Simulation summary

Formula	Space group	System	Theory	Remark	Result
Sr7Mn4O15	P21/c	-	r²SCAN+U	-	F$_{vib}$ including zero-point energy at 50 K 60 meV per atom; F$_{vib}$ including zero-point energy at 100 K 58 meV per atom; F$_{vib}$ including zero-point energy at 200 K 48 meV per atom; F$_{vib}$ including zero-point energy at 298 K 30 meV per atom; F$_{vib}$ including zero-point energy at 600 K -64 meV per atom; F$_{vib}$ including zero-point energy at 1000 K -244 meV per atom
ordered Na$_{0.8}$K$_{0.2}$I	Immm	-	SCAN	doubtful: it includes the strain energy of another functional's geometry	ΔH$_f$ -1.6 eV per atom
Mg$_3$Sc$_4$Rh	P4/mmm	-	DFT-PBEsol	-	N(E) within ~0.2 eV of E$_F$ 0.991 states/eV per atom; polycrystalline shear modulus in the Voigt-Reuss-Hill approximation 22.00 GPa; Young's modulus E in the Hill approximation 58.46 GPa; single-crystal elastic constant C11 86.87 GPa; single-crystal elastic constant C12 53.24 GPa; single-crystal elastic constant C13 54.27 GPa
C54 RuAl$_2$	-	+0.75% [010] uniaxial strain	DFT-PBEsol	-	lowest zone-center optical phonon frequency (negative if imaginary) 133.8 cm-1